{"formula": "Na2NCl", "sg": "P-6m2, #187", "xc": "DFT-LDA", "volume of the unit cell [Å³]": 139.8, "number of formula units Z": 2, "volume per atom [Å³]": 17.47}
{"formula": "RbBiGeS4", "sg": "P21/c", "xc": "vdW-DF2", "volume of the unit cell (Z = 4) [Å³]": 853.4}